Computed values

haidingerite (CaHAsO<sub>4</sub>·H<sub>2</sub>O), H-site vacancy, on the 8d position, fractional coordinates 0.19, 0.24, 0.31
functional: r²SCAN+rVV10 with HSE06 band edges
charge-state transition level (0/+) referenced to the VBM: 1.60 eV
charge-state transition level (0/+) under the CBM: 4.67 eV
charge-state transition level (-/0) referenced to the VBM: 2.07 eV
charge-state transition level (-/0) under the CBM: 4.21 eV

AuClNa<sub>2</sub> (space group Fm-3m)
functional: DFT-r2SCAN
calculated E<sub>g</sub> (direct): 2.016 eV

CFLa (space group C2/m)
functional: DFT-r2SCAN
N(E<sub>F</sub>): 0.26 per eV per atom

MgTi4Zn5 (space group P4/mmm)
functional: DFT-r2SCAN
partial DOS of Ti 3d states at E<sub>F</sub> per eV and Ti atom: 0.72
partial DOS of Zn 3d states at E<sub>F</sub> per eV and Zn atom: 0.010